{"compound": "intermetallic ScZr2Ru", "space_group": "Immm, #71", "system": "ruthenium-99 Mössbauer spectra", "method": "r2SCAN", "Ru Mössbauer shift δ (w.r.t. Ru metal) [mm/s]": 0.04, "eQV_zz(Ru) [mm/s]": -0.61, "zz component of the Ru electric-field-gradient tensor in its principal axis system [×10²¹ V/m²]": -7.90, "EFG asymmetry (Ru)": 0.72}